Q: What does PBEsol give for Sr2Au2PAs (space group P-6m2)?
A: The lowest zone-center optical phonon frequency (negative if imaginary) is 55.52 1/cm.

Task: estimate the r2SCAN with HSE06 band edges result for interstitial H in Ba3Te2O9 (space group P63/mmc).
Answer: ε(1+/1−) − Ev 3.25 eV and Ec − ε(1+/1−) 1.24 eV

Q: What does r2SCAN+U give for CuMg₃₀MnO₃₂ (space group P4/mmm)?
A: The shear modulus is 121 GPa, the tensile modulus is 293 GPa, the Poisson coefficient is 0.21, the density is 3.77 g cm⁻³, the bulk modulus B is 167 GPa and the universal elastic anisotropy (AU) is 0.42.

Q: What does r²SCAN give for Hf₂Pt₉Bi (space group P4/mmm)?
A: The absolute value of the nuclear quadrupole coupling constant of bismuth is 206 MHz and the highest pure quadrupole resonance frequency of bismuth is 34.4 MHz.

Q: What does HSE06 give for Ag₂ZnIn₂S₅ (space group Cm)?
A: The theoretical bandgap energy is 1.24 eV.

Task: estimate the r2SCAN with HSE06 band edges result for oxygen replacing fluorine (OF) in Ba₂Mg₃F₁₀ (space group C2/m) (site 4i at 0.37 0 0.26, in the growth that favours it most).
Answer: E_form at the VBM (q = 0) 1.67 eV and E_form at the VBM (q = -1) 6.06 eV

Q: What does r²SCAN give for huntite-type GdGa₃(BO₃)₄?
A: The shear modulus is 68 GPa and the tensile modulus is 182 GPa.

Q: What does derived from AMSET without the carriers' screening of phonons (r2SCAN's bands fitted to HSE06's, with spin-orbit coupling), and from the phonons' Boltzmann equation (r2SCAN+rVV10) give for YBiSe₃ (space group R3m)?
A: The maximum p-type thermoelectric figure of merit at 900 K (κL scaled from 300 K) is 0.416.

Q: What does r2SCAN+U give for Tb₂Cu(SO₄)₂(OH)₄ (space group P2₁/c)?
A: The nearest-neighbour H–O distance is 0.97 Å, the nearest-neighbour S–O distance is 1.45 Å, the nearest-neighbour Cu–O distance is 1.95 Å and the nearest-neighbour Tb–O distance is 2.34 Å.

Q: What does r2SCAN+rVV10 and r2SCAN give for La₃NTe₃ (space group C2/m)?
A: The mean polar LO phonon energy is 23 meV.

Task: estimate the r²SCAN result for Li₂CeAs₂ (space group P-3m1).
Answer: average volume per atom 21.5 A^3/atom

Q: What does r²SCAN give for Ba₃PdAg₃ (space group C2/m)?
A: The ρλ along the worst axis is 37.3 ×10⁻¹⁶ Ω m².